Simulation summary

We ran DFT-r2SCAN on aluminum orthotantalate (AlTaO4) (space group I41md, No. 109) (T = 300 K) and found that its a-axis lattice thermal conductivity of a single 100 nm grain is 6.6 W/m-K, its lattice thermal conductivity along the b axis within a single 100 nm grain is 6.6 W/m-K and its c-axis lattice thermal conductivity of a single 100 nm grain is 6.7 W/m-K.
When Na4MgGe2Se6 (space group C2, No. 5) (T = 300 K) is calculated with DFT-r2SCAN, the a-axis lattice thermal conductivity of a single 100 nm grain is 0.99 W/m-K, the lattice thermal conductivity along the b axis within a single 100 nm grain is 0.83 W/m-K and the c-axis lattice thermal conductivity of a single 100 nm grain is 0.70 W/m-K.
We ran DFT-r2SCAN on CuSnF6 (space group P-1, No. 2) (T = 300 K) and found that its a-axis lattice thermal conductivity of a single 100 nm grain is 3.4 W/m-K, its lattice thermal conductivity along the b axis within a single 100 nm grain is 2.8 W/m-K and its c-axis lattice thermal conductivity of a single 100 nm grain is 4.1 W/m-K.
When tricalcium dibismuthide (Ca3Bi2) (space group P-3m1, No. 164) (T = 600 K) is calculated with r2SCAN+rVV10, the a-axis lattice thermal conductivity of a single 100 nm grain is 0.70 W/m-K, the lattice thermal conductivity along the b axis within a single 100 nm grain is 0.70 W/m-K and the c-axis lattice thermal conductivity of a single 100 nm grain is 0.89 W/m-K.
When ordered Sr0.625Ca0.375Te (space group R-3m, No. 166) (T = 300 K) is calculated with r2SCAN+rVV10, the a-axis lattice thermal conductivity of a single 100 nm grain is 3.8 W/m-K, the lattice thermal conductivity along the b axis within a single 100 nm grain is 3.8 W/m-K and the c-axis lattice thermal conductivity of a single 100 nm grain is 4.0 W/m-K.
When Gd2W2O9 (space group P21/c, No. 14) (T = 600 K) is calculated with DFT-r2SCAN, the a-axis lattice thermal conductivity of a single 100 nm grain is 1.9 W/m-K, the lattice thermal conductivity along the b axis within a single 100 nm grain is 1.2 W/m-K and the c-axis lattice thermal conductivity of a single 100 nm grain is 1.8 W/m-K.
We ran r2SCAN+rVV10 on magnesium gallium selenide (MgGa2Se4) (space group I-4, No. 82) (T = 600 K) and found that its a-axis lattice thermal conductivity of a single 100 nm grain is 1.8 W/m-K, its lattice thermal conductivity along the b axis within a single 100 nm grain is 1.8 W/m-K and its c-axis lattice thermal conductivity of a single 100 nm grain is 2.7 W/m-K.
We ran r2SCAN+rVV10 on Ca3Se2S (space group Immm, No. 71) (T = 300 K) and found that its a-axis lattice thermal conductivity of a single 100 nm grain is 6.8 W/m-K, its lattice thermal conductivity along the b axis within a single 100 nm grain is 7.7 W/m-K and its c-axis lattice thermal conductivity of a single 100 nm grain is 5.3 W/m-K.
When Mg2MnTaO6 (space group P1, No. 1) (T = 600 K) is calculated with r2SCAN+U, the a-axis lattice thermal conductivity of a single 100 nm grain is 3.0 W/m-K, the lattice thermal conductivity along the b axis within a single 100 nm grain is 3.0 W/m-K and the c-axis lattice thermal conductivity of a single 100 nm grain is 3.1 W/m-K.
We ran r2SCAN+U on FrNiAlF6 (space group Imma) (at 600 K) and found that its a-axis lattice thermal conductivity of a single 100 nm grain is 1.7 W/m-K, its lattice thermal conductivity along the b axis within a single 100 nm grain is 1.1 W/m-K and its c-axis lattice thermal conductivity of a single 100 nm grain is 1.0 W/m-K.
When Al4GeO8 (space group C2/m, No. 12) (T = 600 K) is calculated with DFT-r2SCAN, the a-axis lattice thermal conductivity of a single 100 nm grain is 5.4 W/m-K, the lattice thermal conductivity along the b axis within a single 100 nm grain is 15 W/m-K and the c-axis lattice thermal conductivity of a single 100 nm grain is 6.2 W/m-K.
When Na3POS3 (space group Cmc21) (at 300 K) is calculated with DFT-r2SCAN, the a-axis lattice thermal conductivity of a single 100 nm grain is 0.89 W/m-K, the lattice thermal conductivity along the b axis within a single 100 nm grain is 0.72 W/m-K and the c-axis lattice thermal conductivity of a single 100 nm grain is 1.2 W/m-K.